With r2SCAN meta-GGA, we obtain for ordered Ba0.8Ca0.2Mg [P4/mmm] a density of states at the Fermi level of 0.78 per eV per atom. Calculations on Ti14TaNb [Amm2] with r2SCAN meta-GGA yield a density of states at the Fermi level of 0.95 per eV per atom. With r2SCAN meta-GGA, we obtain for CaLa2Sn5 [Cmcm] a density of states at the Fermi level of 0.46 per eV per atom. With r2SCAN meta-GGA, we obtain for In2MgCa [P4/mmm] a density of states at the Fermi level of 0.31 per eV per atom. Calculations on LaRh2GeP [P4/nmm] with r2SCAN meta-GGA yield a density of states at the Fermi level of 0.56 per eV per atom. Calculations on IrLa5S4 [I4/mmm] with r²SCAN+rVV10 yield a density of states at the Fermi level of 0.62 per eV per atom. Calculations on GaZnAg2 [Imm2] with r2SCAN meta-GGA yield a density of states at the Fermi level of 0.25 per eV per atom. With r2SCAN meta-GGA, we obtain for AlAg2 [Pnma] a density of states at the Fermi level of 0.25 per eV per atom. With r2SCAN meta-GGA, we obtain for SnIn5Sr5 [P-6m2] a density of states at the Fermi level of 0.44 per eV per atom. With r²SCAN+rVV10, we obtain for VPdK2S4 [Fddd] a density of states at the Fermi level of 0.54 per eV per atom. With r2SCAN meta-GGA, we obtain for Mo3PtB3 [Cmcm] a density of states at the Fermi level of 0.36 per eV per atom.